Simulation summary

At the PET-OMAD-S (machine-learned potential) level, ScCuSnS3 [P21/m] shows a Voigt–Reuss–Hill shear modulus of 17.45 GPa, an E_Hill of 46.79 GPa, a ν_VRH of 0.341, a polycrystalline longitudinal sound velocity of 3.897 km s⁻¹, a polycrystalline shear wave velocity of 1.917 km s⁻¹ and a Debye temperature from elastic constants of 240.8 K.
At the HSE06 level, Mg₂Pb₃Se₃S₂ [Imm2] shows a largest Pb–ligand distance in the first coordination shell of 3.210 Å.
According to r²SCAN+rVV10 and r²SCAN, Sr₄BiSbO [I4mm] has a position of the strongest infrared absorption band of 294 1/cm, an integrated IR intensity (strongest peak) of 1450 km/mol, a total infrared absorption intensity of 2909 km/mol and a highest polar LO phonon frequency of 333 1/cm.
At the rev-vdW-DF2 level, Cd₃ZnTe₄ [Amm2] shows an E_form of -0.38 eV atom⁻¹.
According to r²SCAN+rVV10, titanium trialuminide (112) deposited on tellurium trioxide (011̄2) (remark: this method failed a lab check: work of separation) has an ideal work of separation of 6.14 J m-2.
At the r²SCAN+rVV10 shifted to the HSE06 gap level, PbUTaS6 [P-31c] shows a theoretical optical absorption onset relative to Eg of 0.46 eV, a photon energy hν at the 10 per micron onset of direct absorption of 1.99 eV, a linear absorption coefficient (direct transitions, 589 nm) of 19 per μm and an ideal solar cell efficiency η (thickness L = 0.5 μm, direct absorption) of 20.5 %.
According to r2SCAN, TaRh2Pd [P4/mmm] has an interband ε2 at 3 eV of 33 and an interband ε2 at 5 eV of 8.7.
At the r2SCAN level, TiNbNi₂Si₄ [P4mm] shows an interband ε2 at 3 eV of 15 and an interband ε2 at 5 eV of 13.
According to optB88-vdW, Ir4Bi4TeSe3 [R3] has a bulk modulus B0 of 107 GPa.
According to PBEsol, rhombohedral LaGaO₃ (under biaxial strain of +2.4% in the (0001) plane) has a lowest ω_opt(Γ) (< 0 if imaginary) of 58.98 1/cm, a relative permittivity εr (electronic contribution, averaged over directions) of 5.174, an isotropically averaged refractive index n(λ → ∞) of 2.275 and a birefringence Δn (ne − no) of -0.076.
According to r2SCAN, WFe₄Al₃ [P4/mmm] has a Fe–Al nearest-neighbor distance of 2.50 Å and a W–Fe nearest-neighbor distance of 2.60 Å.
At the r²SCAN+rVV10 shifted to the HSE06 gap level, LiTlS [P4/nmm] shows a static index of refraction (electronic only) of 2.70, a high-frequency dielectric constant of 7.31, a RI at 589 nm of 3.04, a long-wavelength birefringence of 0.142, a double refraction for 589 nm light of 0.126 and a photon energy hν at the 1 per micron onset of direct absorption of 2.16 eV.